When As4 Pd3 Sn1 Sr2 (space group P-4m2, tetragonal) is calculated with HSE06 hybrid DFT, the calculated band-gap energy is 0.00 eV.

When HfTiAl6 (space group P4/mmm) is calculated with r2SCAN meta-GGA, the real permittivity ε′ at 633 nm is 1.4 and the imaginary dielectric function ε2(633 nm) is 13.

When Cu1 Ir2 O6 (space group P42/mnm, tetragonal) is calculated with r2SCAN+U, the largest sphere-integrated spin magnetisation is 0.73 Bohr magnetons and the energy change from the most favourable altermagnetic order to the most favourable competing order is -11 meV per magnetic atom.

We ran r2SCAN with HSE06 band edges on antisite Al on the Ta sublattice in aluminum tantalate (space group I41md, tetragonal) (remark: further charges may be stable) and found that its E_ZPL (electron capture, initial charge -1) is 2.56 eV, its E_rel (e⁻ capture at q = -1) is 1.29 eV, its mean phonon energy Eph for capture of an electron by the -1 charge state is 66 meV, its Huang–Rhys factor (lower bound) for electron capture in the -1 charge state is 19.6, its classical CC-diagram barrier to nonradiative electron trapping by a defect of charge -1 is 0.31 eV and its PL band maximum ħω_max for radiative capture of a CBM electron in charge state -1 is 1.27 eV.

We ran r2SCAN meta-GGA on Ge1 Mg1 O4 Zn1 (space group Imma, orthorhombic) and found that its electron effective mass is 0.31 m0.

When Ag8 Al1 Zn2 (space group C2/m, monoclinic) is calculated with r2SCAN meta-GGA, the second-order elastic constant C44 is 49.4 GPa, the second-order elastic constant C55 is 16.1 GPa, the second-order elastic constant C66 is 50.3 GPa, the second-order elastic constant C15 is -15.2 GPa, the second-order elastic constant C25 is 1.4 GPa and the second-order elastic constant C35 is 11.1 GPa.

When Al1 Pt1 Ti2 (space group Immm, orthorhombic) is calculated with r2SCAN meta-GGA, the magnitude of e²qQ/h at the Al site is 8.09 MHz and the highest-frequency Al NQR line is 2.32 MHz.

We ran r2SCAN+rVV10 on Ba3 Mn1 S5 (space group I4/mcm, tetragonal) (remark: without LO-TO splitting) and found that its highest phonon wavenumber at q = 0 (without LO–TO splitting) is 444 cm^-1.

When ordered MgSe0.5Te0.5 (space group R-3m, rhombohedral) is calculated with HSE06 hybrid DFT, the lowest q = 0 optical phonon frequency ν_opt (minus sign if imaginary) is 75.14 cm^-1.

We ran r2SCAN meta-GGA on NbAuZnAl (space group Pmmm) and found that its magnitude of e²qQ/h at the Zn site is 14.0 MHz, its highest-frequency Zn NQR line is 4.17 MHz, its EFG Vzz (Al) is 3.36 ×10²¹ V/m², its aluminum electric field gradient (EFG) asymmetry parameter is 0.14, its magnitude of e²qQ/h at the Al site is 11.9 MHz and its highest-frequency Al NQR line is 3.56 MHz.

When a vacancy on the O sublattice in Hf2 N2 O1 (space group P1, triclinic) (under growth conditions most conducive to the defect, on the 1a site at (0.56, 0.03, 0.78)) is calculated with r2SCAN with HSE06 band edges (remark: further charges may be stable), the formation energy (EF = Eg/2) is 1.55 eV.

We ran r2SCAN meta-GGA on V2FePt (space group P4/mmm) and found that its V–Fe nearest-neighbor distance is 2.48 Å and its Pt–Pt nearest-neighbor distance is 2.72 Å.

We ran r2SCAN+rVV10 shifted to the HSE06 gap on In1 K4 S8 Y3 (space group R-3m, rhombohedral) and found that its no(589 nm) is 2.38 and its RI at 589 nm (along c) is 2.21.

We ran r2SCAN meta-GGA on La3 Pt1 Sr1 (space group P21/m, monoclinic) and found that its mean atomic volume is 37.8 Å³/atom.

We ran r2SCAN meta-GGA on half-Heusler GdPtSb and found that its vib. free energy (50 K) is 20 meV/atom, its vib. free energy (100 K) is 14 meV/atom, its vib. free energy (200 K) is -13 meV/atom, its vib. free energy (298 K) is -51 meV/atom, its vib. free energy (600 K) is -212 meV/atom and its vib. free energy (1000 K) is -486 meV/atom.

When CuAu2InO6 (space group C2/c) is calculated with r2SCAN+rVV10, the electron effective mass m* (in-plane) is 1.4 m0, the electron density-of-states effective mass is 4.5 m0, the Nc at 300 K is 2.4e+20 per cm³, the ΔE to next CB is 0.19 eV, the hole effective mass mh* is 3.8 m0 and the effective hole mass in the layer plane is 3.1 m0.